{"compound": "barium titanium oxide", "space_group": "C2/c", "method": "HSE", "calculated bandgap energy [eV]": 4.86, "observed": "BaTiO3 (tetragonal, P4mm): band gap 3.2 eV"}